DFT results

orthorhombic S (Cmme, no. 67); DFT (LDA) (remark: doubtful: it relaxed to a cell whose proportions differ from the given one's by over 8%); volume of the unit cell: 172.3 Å³; number of atoms in the cell: 8
orthorhombic KNaBi$_2$Hf$_4$O$_{12}$ (Pmm2, no. 25); SevenNet-l3i5 (machine-learned potential); unit cell volume (20 atoms): 286.4 Å³
hexagonal LaAgPb (P6$_3$mc, no. 186); DFT-r2SCAN; cell volume (Z = 2): 165.7 Å³; volume per atom: 27.61 Å³
tetragonal Bi$_2$O$_2$Se (I4/mmm, no. 139); DFT-PBE; unit-cell volume: 191.3 Å³; number of atoms in the cell: 10
AlNbO4 (C2/c); DFT-PBEsol; conventional cell volume (Z = 4): 229.5 Å³
Fe2CoPtB2 (Pma2); PET-OMat-S (machine-learned potential); unit cell volume (12 atoms): 118.4 Å³
monoclinic As$_2$Se$_2$IBr (Pm, no. 6); rVV10; cell volume V: 174.8 Å³; number of atoms in the cell: 6
orthorhombic Sr$_2$CaCu$_4$O$_8$ (Cmmm, no. 65); DFT-r2SCAN; unit cell volume (30 atoms): 376.5 Å³